DFT-r2SCAN gives Sc6NiSb2 in P-62m, no. 189 a V_zz at the Ni nucleus of 5.18 ×10²¹ V/m², a η of the EFG at Ni of 0.00, an absolute value of eQV_zz/h at the nickel nucleus of 20.3 MHz, a highest nuclear quadrupole resonance frequency of nickel of 10.1 MHz, a V_zz at the Sb nucleus of -1.78 ×10²¹ V/m² and a η of the EFG at Sb of 0.00.

DFT-r2SCAN predicts that La2Mg4NiCu in Amm2, no. 38 has a V_zz at the Ni nucleus of 7.90 ×10²¹ V/m², a η of the EFG at Ni of 0.00, an absolute value of eQV_zz/h at the nickel nucleus of 30.9 MHz, a highest nuclear quadrupole resonance frequency of nickel of 15.5 MHz, a V_zz at the Cu nucleus of 6.62 ×10²¹ V/m² and a η of the EFG at Cu of 0.16.

r2SCAN+rVV10 predicts that Ca3GdSb3 in Cc, no. 9 has a V_zz at the Gd nucleus of -3.53 ×10²¹ V/m², a η of the EFG at Gd of 0.37, an absolute value of eQV_zz/h at the gadolinium nucleus of 108 MHz and a highest nuclear quadrupole resonance frequency of gadolinium of 55.4 MHz.

DFT-r2SCAN predicts that Ni3CuGe2 in Imma, no. 74 has a V_zz at the Cu nucleus of -0.43 ×10²¹ V/m², a η of the EFG at Cu of 0.85, an absolute value of eQV_zz/h at the copper nucleus of 2.29 MHz and a highest nuclear quadrupole resonance frequency of copper of 1.28 MHz.

DFT-r2SCAN predicts that MgPt2In in P4/mmm, no. 123 has a V_zz at the Mg nucleus of -0.97 ×10²¹ V/m², a η of the EFG at Mg of 0.00, an absolute value of eQV_zz/h at the magnesium nucleus of 4.67 MHz, a highest nuclear quadrupole resonance frequency of magnesium of 1.40 MHz, a V_zz at the In nucleus of -2.09 ×10²¹ V/m² and a η of the EFG at In of 0.00.

DFT-r2SCAN predicts that La2RuRh3 in P6_3/mmc, no. 194 has a V_zz at the La nucleus of 3.81 ×10²¹ V/m², a η of the EFG at La of 0.00, an absolute value of eQV_zz/h at the lanthanum nucleus of 19.0 MHz, a highest nuclear quadrupole resonance frequency of lanthanum of 4.07 MHz, a V_zz at the Ru nucleus of -3.06 ×10²¹ V/m² and a η of the EFG at Ru of 0.00.

DFT-r2SCAN predicts that Ti3BTe in P2_1/m, no. 11 has a V_zz at the B nucleus of 0.52 ×10²¹ V/m², a η of the EFG at B of 0.24, an absolute value of eQV_zz/h at the boron nucleus of 0.508 MHz, a highest nuclear quadrupole resonance frequency of boron of 0.256 MHz, a V_zz at the Te nucleus of 10.5 ×10²¹ V/m² and a η of the EFG at Te of 0.74.

r2SCAN+U predicts that BaGaUO5 in C2/c has a V_zz at the Ba nucleus of 19.6 ×10²¹ V/m², a η of the EFG at Ba of 0.40, an absolute value of eQV_zz/h at the barium nucleus of 112 MHz, a highest nuclear quadrupole resonance frequency of barium of 57.5 MHz, a V_zz at the Ga nucleus of 1.99 ×10²¹ V/m² and a η of the EFG at Ga of 0.64.

DFT-r2SCAN predicts that Ca3AlSn2 in Pnma, no. 62 has a V_zz at the Al nucleus of 0.68 ×10²¹ V/m², a η of the EFG at Al of 0.46, an absolute value of eQV_zz/h at the aluminum nucleus of 2.39 MHz and a highest nuclear quadrupole resonance frequency of aluminum of 0.692 MHz.

r2SCAN+U predicts that Sc2AlCrO6 in R3, no. 146 has a V_zz at the Al nucleus of 0.24 ×10²¹ V/m², a η of the EFG at Al of 0.00, an absolute value of eQV_zz/h at the aluminum nucleus of 0.851 MHz, a highest nuclear quadrupole resonance frequency of aluminum of 0.255 MHz, a V_zz at the Cr nucleus of 0.039 ×10²¹ V/m² and a η of the EFG at Cr of 0.00.

DFT-r2SCAN predicts that Sc4SbPTe2 in P2/m, no. 10 has a V_zz at the Sb nucleus of -0.34 ×10²¹ V/m², a η of the EFG at Sb of 0.52, an absolute value of eQV_zz/h at the antimony nucleus of 4.46 MHz, a highest nuclear quadrupole resonance frequency of antimony of 1.28 MHz, a V_zz at the P nucleus of -0.44 ×10²¹ V/m² and a η of the EFG at P of 0.32.

DFT-r2SCAN predicts that SrNiIrZn in R3m, no. 160 has a V_zz at the Sr nucleus of -8.92 ×10²¹ V/m², a η of the EFG at Sr of 0.00, an absolute value of eQV_zz/h at the strontium nucleus of 65.8 MHz, a highest nuclear quadrupole resonance frequency of strontium of 11.0 MHz, a V_zz at the Ni nucleus of -7.48 ×10²¹ V/m² and a η of the EFG at Ni of 0.00.

DFT-r2SCAN gives ScHfZrIn in P4/nmm, no. 129 a V_zz at the In nucleus of 6.01 ×10²¹ V/m², a η of the EFG at In of 0.00, an absolute value of eQV_zz/h at the indium nucleus of 112 MHz and a highest nuclear quadrupole resonance frequency of indium of 18.7 MHz.

DFT-r2SCAN gives Mg3Pt2AuGa3 in P-62m a V_zz at the Mg nucleus of -0.86 ×10²¹ V/m², a η of the EFG at Mg of 0.51, an absolute value of eQV_zz/h at the magnesium nucleus of 4.15 MHz, a highest nuclear quadrupole resonance frequency of magnesium of 1.19 MHz, a V_zz at the Ga nucleus of 6.98 ×10²¹ V/m² and a η of the EFG at Ga of 0.28.

DFT-r2SCAN gives Zr6CoAl2 in P-62m, no. 189 a V_zz at the Co nucleus of 9.26 ×10²¹ V/m², a η of the EFG at Co of 0.00, an absolute value of eQV_zz/h at the cobalt nucleus of 94.0 MHz, a highest nuclear quadrupole resonance frequency of cobalt of 20.1 MHz, a V_zz at the Al nucleus of 2.93 ×10²¹ V/m² and a η of the EFG at Al of 0.00.

DFT-r2SCAN gives Y2PdGa in Amm2, no. 38 a V_zz at the Pd nucleus of 12.2 ×10²¹ V/m², a η of the EFG at Pd of 0.06, an absolute value of eQV_zz/h at the palladium nucleus of 195 MHz, a highest nuclear quadrupole resonance frequency of palladium of 58.4 MHz, a V_zz at the Ga nucleus of 6.50 ×10²¹ V/m² and a η of the EFG at Ga of 0.19.